Calculated properties

* AuTeO4 (space group #65): r2SCAN+rVV10 heat of formation -0.5 eV atom⁻¹
* delafossite CuInO2 (space group R-3m): HSE06 with independent particles HSE06 high-frequency dielectric constant in the independent-particle approximation 4.08, absorption coefficient α at λ = 193 nm from the HSE06 band structure 57.38 per μm
* PtBr2Cl6 (space group #15): r2SCAN+rVV10 heat of formation -0.4 eV atom⁻¹
* Sc3ZrO6 (space group P21/m), (30-1) surface, ending in O over 2 O, O and 2 O: r2SCAN specific surface energy 1.3 J/m2
* CuAl5Po8 (space group #5): r2SCAN+rVV10 distance to the convex hull 24 meV atom⁻¹, cohesive energy Ec 3.26 eV atom⁻¹, crystallographic density Dx 6.73 g/cc, formation energy per atom including spin-orbit coupling -0.115 eV atom⁻¹
* AgSbTe2 (space group P4/mmm): r2SCAN+rVV10 average Bader charge of Ag 0.23 e, average Bader charge of Sb 0.43 e, average Bader charge of Te -0.33 e
* Zr5Sn3B (space group P63/mcm), (0001) surface, ending in ZrB (out of Zr2B) over Zr3Sn3 and, on the other side, ending in Zr (out of Zr2B) over Zr3Sn3: r2SCAN averaged surface energy E_surf 1.67 J/m2, average isotropic surface stress (positive = tensile) 1.1 N/m
* Sc3RhC4 (space group #71): r2SCAN shear modulus G 121 GPa, Young's modulus E 299 GPa, Poisson ratio (ν) 0.24, crystallographic density Dx 5.12 g/cc, bulk modulus B 187 GPa, A^U 0.16
* YScN2 (space group #123): r2SCAN (remark: has imaginary modes) most negative phonon frequency -168 cm⁻¹, frequency of the highest phonon mode 658 cm⁻¹, highest LO phonon frequency at Γ 621 cm⁻¹
* Cs2BaCl2Br2 (space group #139): rSCAN (remark: doubtful: it includes the strain energy of another functional's geometry) heat of formation -2.4 eV atom⁻¹
* Ta3Rh5 (space group #65), biaxially strained by +1.6% in the (001) plane, cell otherwise fixed: MACE-MPA-0 (machine-learned potential) lowest zone-center optical phonon frequency (negative if imaginary) 77.09 cm⁻¹
* ThNiSn (space group F-43m), (110) surface, ending in ThNiSn over ThNiSn, from the bulk band edges: HSE06 valence band maximum below the vacuum level 3.9 eV
* OsNb3Mo2Te8 (space group #1): r2SCAN+rVV10 mean atomic volume 26 Å3/atom
* Y2CuSn3 (space group #69): r2SCAN main component Vzz of the EFG tensor at Cu -0.88 ×10²¹ V/m², η of the EFG at Cu 0.58, unsigned quadrupole coupling constant (QCC) of Cu 4.68 MHz, frequency of the uppermost Cu NQR line 2.47 MHz
* Ba2As6O11 (space group #1): r2SCAN 5p orbital population per Ba atom (occupied states) 5.9, band center ε_5p − E_VBM of occupied Ba states -10.90 eV, 4s orbital population per As atom (occupied states) 1.3, band center ε_4s − E_VBM of occupied As states -7.07 eV, 4p orbital population per As atom (occupied states) 1.8, band center ε_4p − E_VBM of occupied As states -3.92 eV
* MnCoPtAu (space group #47): PBEsol+DMFT (remark: not the ground state) calculated bandgap energy 0.0 eV
* Cd4ZnSTe4 (11-20) surface (space group #160), film 8.9 angstroms in thickness: r2SCAN surface electron affinity χ 3.8 eV
* strontianite (SrCO3) (space group #62), (0 0 1)-oriented surface, top layer SrO, then 2 O: r2SCAN energy of occupied surface states above the valence band maximum 0.25 eV, mean of the two principal surface stresses (tension positive) 0.2 N/m
* K3NaVCl6 (space group #167): r2SCAN+U+rVV10 distance to the convex hull 0.0 meV atom⁻¹, crystallographic density Dx 2.40 g/cc
* LiSm2OsO6 (space group P21/c): r2SCAN averaged Li self-IFC 50 N/m, averaged Sm self-IFC 207 N/m, averaged Os self-IFC 660 N/m, averaged O self-IFC 195 N/m
* YNb3S6 (space group #193): r2SCAN incompressibility 92 GPa
* LaRh2SnP (space group #129): r2SCAN orbital-resolved DOS at EF for La 5d (eV⁻¹ per La atom) 0.52, orbital-resolved DOS at EF for La 4f (eV⁻¹ per La atom) 0.057, orbital-resolved DOS at EF for Rh 4d (eV⁻¹ per Rh atom) 0.32, orbital-resolved DOS at EF for Sn 5s (eV⁻¹ per Sn atom) 0.029, orbital-resolved DOS at EF for Sn 5p (eV⁻¹ per Sn atom) 0.31, orbital-resolved DOS at EF for P 3p (eV⁻¹ per P atom) 0.21
* Rh3PdSb2 (space group #26): r2SCAN resistivity–mean free path product along the worst axis 42.9 ×10⁻¹⁶ Ω m²
* WO3(001) (monoclinic tungsten trioxide structure)–Au(001) interface: r2SCAN+rVV10 with HSE06 band edges electron barrier height 0.42 eV
* Ag2Ge3Br8 (space group #12): r2SCAN+rVV10 effective mass of electrons 0.44 mₑ
* YZrGa (space group #129): r2SCAN width of the hyperbolic region 0.00 eV, average interband dielectric loss factor ε″ over the 800–2500 nm band 30
* Sr2Ru3O8 (space group #12): HSE06 ion-clamped dielectric constant 5.21, index of refraction (n) 2.28, birefringence magnitude 0.643, reflectivity below the band gap 0.153, electronic polarizability 25.1 Å³ per formula unit
* Sr2AgZn4Si3 (space group P-4m2): r2SCAN wavelength of the dip in R(λ) 740 nm, dip reflectance 40 %
* Nb3SnC (space group #63): PET-OMat-S (machine-learned potential) lowest zone-center optical phonon frequency (negative if imaginary) 98.16 cm⁻¹
* Tl3Ga3SeS2Te3 (space group P1): HSE06+D3(BJ) calculated bandgap energy 0.7 eV
* BaPdAs2 (space group Cmcm), electrons: r2SCAN+SOC (remark: The undoped crystal's own electrons and holes change the coefficient by 10 μV/K or more up to 10²¹ per cm³ at 300 K, up to 10²¹ at 600 K and up to 10²¹ at 900 K, and the second set's often at heavier doping and lower temperature too. Those values, of which some even have their sign reversed, hang on the overlap, and on giving electrons and holes the same relaxation time. r2SCAN can close a real gap) thermopower at 600 K for a doping level of 1e+18 cm⁻³ 1 μV/K, thermopower at 600 K for a doping level of 1e+19 cm⁻³ 1 μV/K, thermopower at 600 K for a doping level of 1e+20 cm⁻³ 1 μV/K
* AcFeCoSi2 (space group I-4m2): r2SCAN abs(m_spin) on Fe (SOC) 1.93 μB, abs(m_spin) on Co (SOC) 1.03 μB